First-principles data

Task: estimate the r²SCAN+rVV10 result for Ba3Al2Sb4 [C2/m].
Answer: reflectance at 450 nm 41 %, reflectance at 550 nm 39 %, reflectance at 633 nm 39 % and reflectance at 650 nm 39 %

Q: What does r2SCAN give for Ca2MgAu7 [P-4m2]?
A: The reflectance at 450 nm is 47 %, the reflectance at 550 nm is 57 %, the reflectance at 633 nm is 61 % and the reflectance at 650 nm is 61 %.

Q: What does r2SCAN give for MgGa12Al6 [R-3m]?
A: The reflectance at 450 nm is 83 %, the reflectance at 550 nm is 85 %, the reflectance at 633 nm is 85 % and the reflectance at 650 nm is 85 %.

Task: estimate the r2SCAN result for Ta5WAs2 [Immm].
Answer: reflectance at 450 nm 49 %, reflectance at 550 nm 53 %, reflectance at 633 nm 56 % and reflectance at 650 nm 57 %

Q: What does r2SCAN give for ScTiNi [Pnma]?
A: The reflectance at 450 nm is 46 %, the reflectance at 550 nm is 47 %, the reflectance at 633 nm is 48 % and the reflectance at 650 nm is 49 %.

Q: What does r2SCAN give for Sc4PdGaAl2 [R-3m]?
A: The reflectance at 450 nm is 46 %, the reflectance at 550 nm is 50 %, the reflectance at 633 nm is 50 % and the reflectance at 650 nm is 50 %.

Task: estimate the r2SCAN result for Ru5Rh [Cm].
Answer: reflectance at 450 nm 73 %, reflectance at 550 nm 72 %, reflectance at 633 nm 69 % and reflectance at 650 nm 69 %

Q: What does r2SCAN give for Sc2ZrGa [P4/mmm]?
A: The reflectance at 450 nm is 48 %, the reflectance at 550 nm is 53 %, the reflectance at 633 nm is 59 % and the reflectance at 650 nm is 60 %.

Task: estimate the r2SCAN result for NiPd5 [P4/mmm].
Answer: reflectance at 450 nm 66 %, reflectance at 550 nm 70 %, reflectance at 633 nm 73 % and reflectance at 650 nm 73 %

Q: What does r2SCAN give for LaPtAuGa2 [P4/nmm]?
A: The reflectance at 450 nm is 44 %, the reflectance at 550 nm is 57 %, the reflectance at 633 nm is 60 % and the reflectance at 650 nm is 60 %.

Q: What does r2SCAN give for Nb6Mo5Al [Immm]?
A: The reflectance at 450 nm is 56 %, the reflectance at 550 nm is 60 %, the reflectance at 633 nm is 63 % and the reflectance at 650 nm is 64 %.

Q: What does r2SCAN give for NbVIrPt [Pmmm]?
A: The reflectance at 450 nm is 57 %, the reflectance at 550 nm is 60 %, the reflectance at 633 nm is 58 % and the reflectance at 650 nm is 58 %.

Q: What does r2SCAN give for Zn3InGa3 [P6_3/mmc]?
A: The reflectance at 450 nm is 86 %, the reflectance at 550 nm is 86 %, the reflectance at 633 nm is 86 % and the reflectance at 650 nm is 86 %.

Q: What does r2SCAN give for Ti4AuSnC2 [P-6m2]?
A: The reflectance at 450 nm is 46 %, the reflectance at 550 nm is 50 %, the reflectance at 633 nm is 50 % and the reflectance at 650 nm is 49 %.

Q: What does r²SCAN+rVV10 give for Y3RuBr3 [P2_1/m]?
A: The reflectance at 450 nm is 27 %, the reflectance at 550 nm is 36 %, the reflectance at 633 nm is 33 % and the reflectance at 650 nm is 32 %.

Task: estimate the r2SCAN result for hexagonal Ce3Al.
Answer: reflectance at 450 nm 60 %, reflectance at 550 nm 62 %, reflectance at 633 nm 64 % and reflectance at 650 nm 64 %

Q: What does r2SCAN give for AuNbS2 [P-6m2]?
A: The reflectance at 450 nm is 32 %, the reflectance at 550 nm is 38 %, the reflectance at 633 nm is 45 % and the reflectance at 650 nm is 46 %.

Task: estimate the r2SCAN result for CrCo7 [P-6m2].
Answer: reflectance at 450 nm 69 %, reflectance at 550 nm 69 %, reflectance at 633 nm 68 % and reflectance at 650 nm 67 %

Q: What does r2SCAN give for Zr10Zn3Bi3 [P-62m]?
A: The reflectance at 450 nm is 42 %, the reflectance at 550 nm is 50 %, the reflectance at 633 nm is 53 % and the reflectance at 650 nm is 54 %.

Task: estimate the r2SCAN result for AcPaPt2Ge2 [P-3m1].
Answer: reflectance at 450 nm 41 %, reflectance at 550 nm 46 %, reflectance at 633 nm 53 % and reflectance at 650 nm 52 %

Task: estimate the r2SCAN result for LaYW2C3 [Cm].
Answer: reflectance at 450 nm 40 %, reflectance at 550 nm 41 %, reflectance at 633 nm 49 % and reflectance at 650 nm 51 %

Q: What does r2SCAN give for ScRhGe [P4/nmm]?
A: The reflectance at 450 nm is 47 %, the reflectance at 550 nm is 51 %, the reflectance at 633 nm is 44 % and the reflectance at 650 nm is 43 %.

Task: estimate the r2SCAN result for Ca2Zn4Al3 [Cmce].
Answer: reflectance at 450 nm 66 %, reflectance at 550 nm 70 %, reflectance at 633 nm 71 % and reflectance at 650 nm 71 %

Task: estimate the r²SCAN+rVV10 result for Y8Ge3CTe4 [R-3m].
Answer: reflectance at 450 nm 34 %, reflectance at 550 nm 34 %, reflectance at 633 nm 38 % and reflectance at 650 nm 38 %

Q: What does r2SCAN give for Zr3Rh [Cmcm]?
A: The reflectance at 450 nm is 56 %, the reflectance at 550 nm is 59 %, the reflectance at 633 nm is 60 % and the reflectance at 650 nm is 61 %.

Task: estimate the r2SCAN result for CaIrAl2 [Pnma].
Answer: reflectance at 450 nm 44 %, reflectance at 550 nm 48 %, reflectance at 633 nm 49 % and reflectance at 650 nm 50 %

Q: What does r2SCAN give for La2Ni3P [Fmmm]?
A: The reflectance at 450 nm is 53 %, the reflectance at 550 nm is 56 %, the reflectance at 633 nm is 60 % and the reflectance at 650 nm is 60 %.

Task: estimate the r2SCAN result for Ba2Pt7Al12 [P-6].
Answer: reflectance at 450 nm 45 %, reflectance at 550 nm 50 %, reflectance at 633 nm 57 % and reflectance at 650 nm 57 %

Task: estimate the r2SCAN result for Mg3RhAg2In3 [P-62m].
Answer: reflectance at 450 nm 64 %, reflectance at 550 nm 61 %, reflectance at 633 nm 60 % and reflectance at 650 nm 61 %

Q: What does r2SCAN give for Ta4AuC2P [P-6m2]?
A: The reflectance at 450 nm is 44 %, the reflectance at 550 nm is 53 %, the reflectance at 633 nm is 55 % and the reflectance at 650 nm is 55 %.

Task: estimate the r2SCAN result for Ca2PdGa10 [I4/mmm].
Answer: reflectance at 450 nm 60 %, reflectance at 550 nm 62 %, reflectance at 633 nm 60 % and reflectance at 650 nm 58 %

Task: estimate the r2SCAN result for Hf3Mn2Pt [P4/mmm].
Answer: reflectance at 450 nm 52 %, reflectance at 550 nm 53 %, reflectance at 633 nm 54 % and reflectance at 650 nm 55 %